Simulation summary

Crystal, Space group, System, Functional, Remark, Defect formation energy E^f for a mid-gap Fermi level [eV]
gold(I) chloride, "I4_1/amd, no. 141", "substitutional oxygen on the chlorine site (O_Cl), host decomposition products as atomic reservoirs", r2SCAN+rVV10 with HSE06 band edges, -, 1.67
Mg5CdS6, "C2/m, no. 12", "cadmium on the magnesium site (Cd_Mg), 4g (0, 0.33, 0), in the defect's most favourable growth limit", r2SCAN with HSE06 band edges, -, 0.31
CuPt-ordered Ga0.5Al0.5As, -, "substitutional magnesium on the aluminum site (Mg_Al), in the growth regime where the defect forms most readily", r2SCAN with HSE06 band edges, -, 0.41
La2YRhO6, "P2_1/c, no. 14", "rhodium on the yttrium site (Rh_Y), in the growth regime where the defect forms most readily", r2SCAN with HSE06 band edges, further charges may be stable, 0.05
MgZn7Se8, F-43m, "Ti on Mg's site, in the growth that favours it most", r2SCAN with HSE06 band edges, further charges may be stable, 0.65
huntite-type neodymium gallium borate, -, "oxygen interstitial (O_i), in the growth regime where the defect forms most readily", r2SCAN with HSE06 band edges, further charges may be stable, 2.13
bismuth oxyiodate, "Pca2_1, no. 29", "substitutional chlorine on the oxygen site (Cl_O), 4a site (0.15, 0.7, 0.23), in equilibrium with the host's decomposition products", r2SCAN+rVV10 with HSE06 band edges, -, 2.31
Sc3In3ZrSe8, R-3m, "interstitial H, in the growth that favours it most", r2SCAN+rVV10 with HSE06 band edges, -, 1.27
Tl4SiS4, "Cc, no. 9", "silicon vacancy (V_Si), in the growth regime where the defect forms most readily", r2SCAN+rVV10 with HSE06 band edges, further charges may be stable, 0.51
Be2Ge2As3P, C2, "Be on Ge's site, in the growth that favours it most", r2SCAN with HSE06 band edges, further charges may be stable, 0.44
Ca5ZnO6, "C2/m, no. 12", "substitutional aluminum on the zinc site (Al_Zn), in the growth regime where the defect forms most readily", r2SCAN with HSE06 band edges, -, 0.44
Sr2CaP2, "Ibam, no. 72", "hydrogen interstitial (H_i), in the growth regime where the defect forms most readily", r2SCAN+rVV10 with HSE06 band edges, -, 1.11
CaCu2S2, "P-3m1, no. 164", "substitutional lanthanum on the calcium site (La_Ca), in the growth regime where the defect forms most readily", r2SCAN with HSE06 band edges, further charges may be stable, 1.08
wurtzite-stannite copper cadmium tin sulfide, -, "sulfur vacancy (V_S), 4b lattice site, (x, y, z) = (0.26, 0.15, 0.36), growth limit where this defect forms most easily", r2SCAN with HSE06 band edges, further charges may be stable, 0.89
AgBiSCl2, "Cmcm, no. 63", "chlorine interstitial (Cl_i), in the growth regime where the defect forms most readily", r2SCAN with HSE06 band edges, -, 1.85
GeAt4O12, P-1, "interstitial H, in equilibrium with the phases into which the crystal would decompose", r2SCAN with HSE06 band edges, -, 0.10
ordered Mg0.5Zn0.5Te, "I-42d, no. 122", "tellurium interstitial (Te_i), in the growth regime where the defect forms most readily", r2SCAN+rVV10 with HSE06 band edges, further charges may be stable, 1.88
theta-alumina, -, "hydrogen interstitial (H_i), in the growth regime where the defect forms most readily", r2SCAN with HSE06 band edges, -, 1.54
ordered In0.75Al0.25As, "P-43m, no. 215", "arsenic on the aluminum site (As_Al), in the growth regime where the defect forms most readily", r2SCAN+rVV10 with HSE06 band edges, -, 1.26
MgGaF5, "C222_1, no. 20", "hydrogen interstitial (H_i), in the growth regime where the defect forms most readily", r2SCAN with HSE06 band edges, -, 0.53
strontium titanate, "R-3c, no. 167", "strontium interstitial (Sr_i), in the growth regime where the defect forms most readily", r2SCAN with HSE06 band edges, "By its imaginary polar vibration the perfect crystal would distort at 0 K, and these numbers are for the undistorted form", 3.46
Pb2B2O5, "P1, no. 1", "substitutional chlorine on the oxygen site (Cl_O), under growth conditions most conducive to the defect, on the 1a site at (0.9, 0.43, 0.41)", r2SCAN with HSE06 band edges, -, 0.71
corundum-type Mg4Ta2O9, P-3c1, "Cl on O's site, site 12g at 0.03 0.35 0.92, in the growth that favours it most", r2SCAN with HSE06 band edges, -, 1.09
CaAgScS3, "P2_1/m, no. 11", "silver on the calcium site (Ag_Ca), in the growth regime where the defect forms most readily", r2SCAN with HSE06 band edges, -, -0.05